Computed values

## orthorhombic Nb5B6 (Cmmm), under biaxial strain of -0.8% in the (100) plane
r²SCAN results
longest B–neighbour distance in the first coordination sphere: 1.892 Å
relative change in the (100) interplanar spacing: 0.441 %

## monoclinic Ge2H12B2N2 (P21/c), external pressure of 4 GPa
r2SCAN+rVV10 results
longest B–neighbour distance in the first coordination sphere: 1.215 Å
relative change in volume ΔV/V0: -17.01 %